| formula | symmetry | method | result |
|---|---|---|---|
| half-Heusler ScPdSb | F-43m | DFT (r2SCAN) | volume of the unit cell 255.8 Å³; number of formula units Z 4 |
| BaSrPb2O6 | Imm2 | AM05 | volume of the unit cell (20 atoms) 307.9 Å³ |
| ScAgZn6 | Amm2 | DFT (PBEsol) | volume of the unit cell (48 atoms) 735.7 Å³ |
| rubidium lead trichloride | R-3c | SG4 | volume of the unit cell (hexagonal axes, 30 atoms) 1018 Å³; volume per atom 33.93 Å³ |
| Pb2V3O8 | C2/m | SevenNet-l3i5 (machine-learned potential) | volume of the unit cell (Z = 2) 365.3 Å³ |
| In3AlP2Sb2 | P3m1 | MS-PBEl | volume of the unit cell 234.3 Å³; number of formula units Z 1; volume per atom 29.29 Å³ |
| GaAlPSb | Cm | DFT (PBE) | volume of the unit cell 401.9 Å³; number of formula units Z 4 |
| SnSi3Ge4 | I212121 | PET-MAD-S 1.6 (machine-learned potential) | volume of the unit cell 736.6 Å³; number of formula units Z 4 |
| SnCuO2 | P4mm | r2SCAN+D3(BJ) | volume of the unit cell (4 atoms) 63.82 Å³ |
| Mg2Rh | C2/m | OFR2 | volume of the unit cell (Z = 2) 99.45 Å³ |
| Fe2BiO | I41/amd | DFT (r2SCAN) | volume of the unit cell (16 atoms) 283.7 Å³; volume per atom 17.73 Å³ |
| Ag2NbO3 | R-3 | r2SCAN+rVV10 | volume of the unit cell (hexagonal axes) 1037 Å³; number of atoms in the cell 72 |